Calculated properties

Within r2SCAN, zinc platinum oxide (Zn2PtO4) (space group Imma, No. 74) is found to have an rms atomic displacement of zinc per Cartesian direction at 298 K of 0.079 Å, an rms atomic displacement of platinum per Cartesian direction at 298 K of 0.054 Å and an rms atomic displacement of oxygen per Cartesian direction at 298 K of 0.074 Å.
Within r2SCAN, zirconium zinc oxide (Zr4Zn2O) (space group C2/m, No. 12) is found to have an rms atomic displacement of zirconium per Cartesian direction at 298 K of 0.075 Å, an rms atomic displacement of zinc per Cartesian direction at 298 K of 0.091 Å and an rms atomic displacement of oxygen per Cartesian direction at 298 K of 0.075 Å.
Within r²SCAN+U, lithium chromium chloride (Li5CrCl8) (space group Cmmm, No. 65) is found to have an rms atomic displacement of lithium per Cartesian direction at 298 K of 0.167 Å, an rms atomic displacement of chromium per Cartesian direction at 298 K of 0.102 Å and an rms atomic displacement of chlorine per Cartesian direction at 298 K of 0.123 Å.
Cu5Si (space group Cmmm) was studied in r2SCAN, where its rms atomic displacement of copper per Cartesian direction at 298 K equals 0.083 Å and its rms atomic displacement of silicon per Cartesian direction at 298 K equals 0.083 Å.
Within r2SCAN, lanthanum scandium aluminum oxide (La2ScAlO6) (space group P21/c, No. 14) is found to have an rms atomic displacement of lanthanum per Cartesian direction at 298 K of 0.070 Å, an rms atomic displacement of scandium per Cartesian direction at 298 K of 0.059 Å, an rms atomic displacement of aluminum per Cartesian direction at 298 K of 0.058 Å and an rms atomic displacement of oxygen per Cartesian direction at 298 K of 0.080 Å.
CaNaAsO4 (space group Pnma, No. 62) was studied in r2SCAN, where its rms atomic displacement of sodium per Cartesian direction at 298 K equals 0.116 Å, its rms atomic displacement of calcium per Cartesian direction at 298 K equals 0.085 Å, its rms atomic displacement of arsenic per Cartesian direction at 298 K equals 0.077 Å and its rms atomic displacement of oxygen per Cartesian direction at 298 K equals 0.099 Å.
potassium lithium lead oxide (K2Li14Pb3O14) (space group Immm, No. 71) was studied in r2SCAN, where its rms atomic displacement of potassium per Cartesian direction at 298 K equals 0.172 Å, its rms atomic displacement of lithium per Cartesian direction at 298 K equals 0.110 Å, its rms atomic displacement of lead per Cartesian direction at 298 K equals 0.067 Å and its rms atomic displacement of oxygen per Cartesian direction at 298 K equals 0.090 Å.
Within r2SCAN, Na6Mg(SO4)4 (space group P21/c) is found to have an rms atomic displacement of sodium per Cartesian direction at 298 K of 0.138 Å, an rms atomic displacement of magnesium per Cartesian direction at 298 K of 0.091 Å, an rms atomic displacement of sulfur per Cartesian direction at 298 K of 0.092 Å and an rms atomic displacement of oxygen per Cartesian direction at 298 K of 0.125 Å.
barium manganese uranium sulfide (Ba3MnUS6) (space group R-3c, No. 167) was studied in r²SCAN+rVV10, where its rms atomic displacement of barium per Cartesian direction at 298 K equals 0.095 Å, its rms atomic displacement of manganese per Cartesian direction at 298 K equals 0.103 Å, its rms atomic displacement of uranium per Cartesian direction at 298 K equals 0.079 Å and its rms atomic displacement of sulfur per Cartesian direction at 298 K equals 0.096 Å.
Within r2SCAN, avogadrite (KBF4) is found to have an rms atomic displacement of potassium per Cartesian direction at 298 K of 0.159 Å, an rms atomic displacement of boron per Cartesian direction at 298 K of 0.144 Å and an rms atomic displacement of fluorine per Cartesian direction at 298 K of 0.191 Å.
U2RuC2 (space group I4/mmm) was studied in r2SCAN, where its rms atomic displacement of uranium per Cartesian direction at 298 K equals 0.063 Å, its rms atomic displacement of ruthenium per Cartesian direction at 298 K equals 0.081 Å and its rms atomic displacement of carbon per Cartesian direction at 298 K equals 0.083 Å.
Within r²SCAN+rVV10, 3R-GaSe is found to have an rms atomic displacement of gallium per Cartesian direction at 298 K of 0.108 Å and an rms atomic displacement of selenium per Cartesian direction at 298 K of 0.104 Å.